Compound  Space group  Functional  Unscreened free-carrier plasma energy ħω_p [eV]  Minimum Drude plasma frequency over polarization directions [eV]  Lowest plasmon excitation energy [eV]  αs (opaque sample) [%]  Visible light transmittance of a 10 nm film [%]  Width of the hyperbolic region [eV]
YRh4CuGa2  P4/mmm  r²SCAN  3.69  3.24  13.75  46  19  0.00